At the DFT-PBEsol level, LiCrS2 [C2/m] shows a volume of the unit cell (Z = 2) of 120.2 Å³.

At the DFT-r2SCAN level, tetragonal CrSeI [P4_2/mmc] shows a unit cell volume (12 atoms) of 320.3 Å³.

At the DFT-PBEsol level, orthorhombic MgZn2Se2Te [Cmc2_1] shows a cell volume V of 611.8 Å³ and a number of formula units Z of 4.

At the DFT-r2SCAN level, RbAgO2 [Pmmm] shows a conventional cell volume (Z = 1) of 69.30 Å³ and a volume per atom of 17.33 Å³.

According to DFT-r2SCAN, Ag3Al2Si2O9 [I41/amd] has a unit cell volume (128 atoms) of 2255 Å³ and a volume per atom of 17.62 Å³.

According to HISS, cubic NbNi3 [Pm-3n] has a cell volume of 96.26 Å³ and a number of formula units Z of 2.

At the DFT-r2SCAN level, triclinic Sr4ZrPb3O12 [P-1] shows a volume of the conventional unit cell of 289.9 Å³, a number of formula units Z of 1 and a volume per atom of 14.49 Å³.

According to DFT-PBEsol, cubic In4CN3 [Pm-3m] has a cell volume of 102.4 Å³ and a number of atoms in the cell of 8.

According to DFT-r2SCAN, tetragonal PuAsS [P4/nmm] has a cell volume of 128.2 Å³, a number of atoms in the cell of 6 and a volume per atom of 21.37 Å³.

At the DFT-PBEsol level, trigonal Ga5AlB2N8 [P3m1] shows a unit cell volume (16 atoms) of 158.5 Å³ and a volume per atom of 9.904 Å³.

At the DFT-r2SCAN level, trigonal LaScPd2Ga2 [P-3m1] shows a cell volume V (Z = 1) of 120.3 Å³.

According to DFT-PBEsol, orthorhombic Al4NAs3 [Amm2] has a volume of the conventional unit cell of 306.0 Å³ and a number of formula units Z of 2.

At the DFT-PBE level, B4P3N [P-43m] shows a cell volume V (Z = 1) of 81.71 Å³.

According to PET-OMAD-S (machine-learned potential), trigonal GeSi2C3 [P3m1] has a volume of the unit cell (Z = 2) of 130.3 Å³.

According to r2SCAN+rVV10, orthorhombic Pt2SnVSe6 [Pnnm] has a unit cell volume (80 atoms) of 1725 Å³.

At the PET-OMat-S (machine-learned potential) level, tetragonal lithium metaarsenite (LiAsO2) [P4/nmm] (remark: doubtful: it relaxed to a cell whose proportions differ from the given one's by over 8%) shows a unit cell volume (8 atoms) of 98.45 Å³ and a volume per atom of 12.31 Å³.